crystal & symmetry & theory & result \\
\hline
GaMn2Ti5 & I4/mmm, no. 139 & r2SCAN meta-GGA & unscreened plasma energy of free electrons 2.38 eV; least unscreened plasma energy over polarisations 2.16 eV; lowest plasmon 16.17 eV; sunlight absorbed by an opaque piece 44 %; daylight through a 10 nm film 17 %; width of hyperbolic range 0.00 eV \\
ZrAs & R3m & r2SCAN meta-GGA & unscreened plasma energy of free electrons 1.77 eV; least unscreened plasma energy over polarisations 1.42 eV; lowest plasmon 18.57 eV; sunlight absorbed by an opaque piece 48 %; daylight through a 10 nm film 31 %; width of hyperbolic range 0.00 eV \\
Cu2LaAs2O4Te2 & C2/m, no. 12 & r2SCAN meta-GGA & unscreened plasma energy of free electrons 1.91 eV; least unscreened plasma energy over polarisations 0.10 eV; lowest plasmon 1.09 eV; width of clear window above plasmon 0.90 eV; sunlight absorbed by an opaque piece 69 % \\
Al2Au4Ag3 & C2/m, no. 12 & r2SCAN meta-GGA & unscreened plasma energy of free electrons 6.38 eV; least unscreened plasma energy over polarisations 5.70 eV; plasmonic quality −ε1/ε2 at 633 nm 1.3; sunlight absorbed by an opaque piece 24 %; daylight through a 10 nm film 31 %; width of hyperbolic range 0.00 eV \\
Zn3Au2 & Fdd2, no. 43 & r2SCAN meta-GGA & unscreened plasma energy of free electrons 6.22 eV; least unscreened plasma energy over polarisations 6.03 eV; lowest plasmon 11.24 eV; plasmonic quality −ε1/ε2 at 633 nm 0.60; sunlight absorbed by an opaque piece 24 %; daylight through a 10 nm film 13 % \\
Ga2Ag5Sr & Immm, no. 71 & r2SCAN meta-GGA & unscreened plasma energy of free electrons 5.51 eV; least unscreened plasma energy over polarisations 4.56 eV; lowest plasmon 8.11 eV; plasmonic quality −ε1/ε2 at 633 nm 1.2; sunlight absorbed by an opaque piece 26 %; daylight through a 10 nm film 37 % \\
Sr2CuZn3Ge4 & P-4m2 & r2SCAN meta-GGA & unscreened plasma energy of free electrons 4.20 eV; least unscreened plasma energy over polarisations 3.07 eV; lowest plasmon 13.74 eV; sunlight absorbed by an opaque piece 42 %; daylight through a 10 nm film 29 %; width of hyperbolic range 0.44 eV \\
TlPd2Li4Ge & P-4m2, no. 115 & r2SCAN meta-GGA & unscreened plasma energy of free electrons 6.11 eV; least unscreened plasma energy over polarisations 5.62 eV; lowest plasmon 11.85 eV; plasmonic quality −ε1/ε2 at 633 nm 3.2; sunlight absorbed by an opaque piece 21 %; daylight through a 10 nm film 60 % \\
Zn8Rh2Mg & C2/m, no. 12 & r2SCAN meta-GGA & unscreened plasma energy of free electrons 5.48 eV; least unscreened plasma energy over polarisations 4.54 eV; lowest plasmon 13.47 eV; plasmonic quality −ε1/ε2 at 633 nm 0.39; sunlight absorbed by an opaque piece 34 %; daylight through a 10 nm film 27 % \\
Ga2Ru2Mg & P4/mbm, no. 127 & r2SCAN meta-GGA & unscreened plasma energy of free electrons 2.47 eV; least unscreened plasma energy over polarisations 2.41 eV; lowest plasmon 19.07 eV; plasmonic quality −ε1/ε2 at 633 nm 0.18; sunlight absorbed by an opaque piece 47 %; daylight through a 10 nm film 37 % \\
Sc3RuPt2 & P-3m1 & r2SCAN meta-GGA & unscreened plasma energy of free electrons 5.67 eV; lowest plasmon 11.89 eV; plasmonic quality −ε1/ε2 at 633 nm 0.45; sunlight absorbed by an opaque piece 39 %; daylight through a 10 nm film 45 %; width of hyperbolic range 0.00 eV \\
Gd2CCl & R-3m, no. 166 & r2SCAN meta-GGA & unscreened plasma energy of free electrons 3.05 eV; least unscreened plasma energy over polarisations 1.99 eV; lowest plasmon 12.70 eV; sunlight absorbed by an opaque piece 65 %; daylight through a 10 nm film 65 %; width of hyperbolic range 0.40 eV \\
Au2PdMg6 & P-3m1, no. 164 & r2SCAN meta-GGA & unscreened plasma energy of free electrons 6.89 eV; least unscreened plasma energy over polarisations 6.38 eV; lowest plasmon 10.24 eV; plasmonic quality −ε1/ε2 at 633 nm 0.93; sunlight absorbed by an opaque piece 22 %; daylight through a 10 nm film 22 % \\
Ga2Ir2YLa & P-3m1, no. 164 & r2SCAN meta-GGA & unscreened plasma energy of free electrons 4.51 eV; least unscreened plasma energy over polarisations 3.59 eV; lowest plasmon 14.40 eV; sunlight absorbed by an opaque piece 41 %; daylight through a 10 nm film 22 %; width of hyperbolic range 0.00 eV \\
Ta2NbB2 & P4/mbm & r2SCAN meta-GGA & unscreened plasma energy of free electrons 4.77 eV; least unscreened plasma energy over polarisations 4.37 eV; lowest plasmon 22.93 eV; sunlight absorbed by an opaque piece 43 %; daylight through a 10 nm film 21 %; width of hyperbolic range 0.00 eV \\
Cr2ZrSbO8 & Cmmm & r²SCAN+U & unscreened plasma energy of free electrons 1.30 eV; least unscreened plasma energy over polarisations 1.00 eV; lowest plasmon 0.82 eV; width of clear window above plasmon 3.17 eV; sunlight absorbed by an opaque piece 85 %; daylight through a 10 nm film 94 % \\